{"compound": "Mn2TlSbTe", "space_group": "I41md", "method": "r²SCAN", "magnetic moment per formula unit [μB]": 0.00}
{"compound": "Na3Ti3Mo4Si4N16", "space_group": "P3m1", "method": "r²SCAN", "magnetic moment per formula unit [μB]": 0.00}
{"compound": "In2Ca4N", "space_group": "I41/amd", "method": "r2SCAN+rVV10", "magnetic moment per formula unit [μB]": 0.00}
{"compound": "Mn2PdGe", "space_group": "P4/mmm", "method": "r²SCAN", "magnetic moment per formula unit [μB]": 0.00}
{"compound": "MoWB8", "space_group": "P-6m2", "method": "r²SCAN", "magnetic moment per formula unit [μB]": 0.00}
{"compound": "VOF4", "space_group": "P21/m", "method": "r²SCAN", "magnetic moment per formula unit [μB]": 0.00}
{"compound": "Cu3Ni9Eu2P7", "space_group": "P-6", "method": "PBE+U", "magnetic moment per formula unit [μB]": 0.04}
{"compound": "Pt2Sr2SiP", "space_group": "P-6m2", "method": "r²SCAN", "magnetic moment per formula unit [μB]": 0.00}
{"compound": "BeGa23Nb5PO48", "space_group": "P1", "method": "r²SCAN", "remark": "the magnetic order is undecided", "magnetic moment per formula unit [μB]": 1.00}
{"compound": "TaIrO4", "space_group": "I41md", "method": "r2SCAN+rVV10", "magnetic moment per formula unit [μB]": 0.00}
{"compound": "MnCuCs2F6", "space_group": "I4/mmm", "method": "r2SCAN+rVV10", "remark": "the magnetic order is undecided", "magnetic moment per formula unit [μB]": 4.0}
{"compound": "LaCa2Se", "space_group": "P4/nmm", "method": "r²SCAN", "remark": "the magnetic order is undecided", "magnetic moment per formula unit [μB]": 0.00}